{"compound": "Na₂MgSn", "space_group": "No. 194", "method": "optB86b-vdW", "unit cell volume [Å³]": 219.8, "number of atoms in the cell": 8, "volume per atom [Å³]": 27.47}
{"compound": "moganite (SiO₂)", "space_group": "No. 15", "method": "r²SCAN+rVV10", "conventional cell volume (36 atoms) [Å³]": 436.3}
{"compound": "PtSbSe", "space_group": "P213", "method": "DFT-PBEsol", "cell volume [Å³]": 253.9, "number of formula units Z": 4}
{"compound": "LiCa2GaO4", "space_group": "P4/mmm", "method": "MACE-MPA-0 (machine-learned potential)", "unit cell volume (8 atoms) [Å³]": 99.19}
{"compound": "Ba₃(CN₂)₂", "space_group": "No. 164", "method": "r²SCAN+rVV10", "unit cell volume [Å³]": 227.5, "number of atoms in the cell": 9}
{"compound": "WC-type NbN", "method": "PET-OMAD-S (machine-learned potential)", "unit cell volume [Å³]": 21.33, "number of atoms in the cell": 2}
{"compound": "Ca₃Bi₃As₂PSeS₂", "space_group": "No. 1", "method": "MACE-MPA-0 (machine-learned potential)", "conventional cell volume (Z = 1) [Å³]": 317.7, "volume per atom [Å³]": 26.48}
{"compound": "RhIn₃", "space_group": "No. 62", "method": "optPBE-vdW", "unit cell volume (16 atoms) [Å³]": 348.0, "volume per atom [Å³]": 21.75}
{"compound": "Sr₃CdO₄", "space_group": "No. 166", "method": "r²SCAN+rVV10", "unit cell volume (hexagonal axes) [Å³]": 378.7, "number of atoms in the cell": 24}
{"compound": "K₄Na₂PAs", "space_group": "No. 187", "method": "PET-MAD-S 1.6 (machine-learned potential)", "cell volume [Å³]": 251.3, "number of atoms in the cell": 8}
{"compound": "IrPtGe₂", "space_group": "No. 31", "method": "r²SCAN+rVV10", "unit-cell volume [Å³]": 126.7, "number of atoms in the cell": 8, "volume per atom [Å³]": 15.84}
{"compound": "TaS2H", "space_group": "R3m", "method": "HSE06+D3", "cell volume V (hexagonal axes, 12 atoms) [Å³]": 181.4, "volume per atom [Å³]": 15.12}